{"formula": "Cd3SeS2", "sg": "Immm, No. 71", "xc": "DFT (r2SCAN)", "E_form [eV/atom]": -0.70}
{"formula": "Sr6Ca2MgTe9", "sg": "P-3m1", "xc": "DFT (r2SCAN)", "E_form [eV/atom]": -1.88}
{"formula": "K2NaTiOF5", "sg": "I4, No. 79", "xc": "DFT (r2SCAN)", "E_form [eV/atom]": -3.31}
{"formula": "La3GaP4", "sg": "Cmc2_1, No. 36", "xc": "r2SCAN+rVV10", "E_form [eV/atom]": -1.44}
{"formula": "BeMoN2", "sg": "P63mc", "xc": "DFT (r2SCAN)", "E_form [eV/atom]": -0.91}
{"formula": "ordered TiMnCoGa0.5Al0.5", "sg": "P-4m2, No. 115", "xc": "DFT (LDA)", "E_form [eV/atom]": -0.45}
{"formula": "orthorhombic Pt3Si", "measured": "Pt3Si (phase not stated): formation enthalpy -211 kJ/mol (298 K)", "xc": "r2SCAN+rVV10", "remark": "doubtful: it includes the strain energy of another functional's geometry", "E_form [eV/atom]": -0.52}
{"formula": "YbMnSi2O7", "sg": "C2, No. 5", "xc": "r2SCAN+U", "E_form [eV/atom]": -2.96}
{"formula": "Ca5Sn3H", "sg": "I4/mcm, No. 140", "xc": "DFT (r2SCAN)", "E_form [eV/atom]": -0.77}
{"formula": "ordered CdSnAs0.5P1.5", "sg": "C2, No. 5", "xc": "r2SCAN+rVV10", "E_form [eV/atom]": -0.17}
{"formula": "TaNb2Mn3", "sg": "P4/mmm", "xc": "DFT (PBEsol)", "E_form [eV/atom]": -0.19}
{"formula": "ZnInGa", "sg": "F-43m, No. 216", "xc": "DFT (r2SCAN)", "E_form [eV/atom]": 0.04}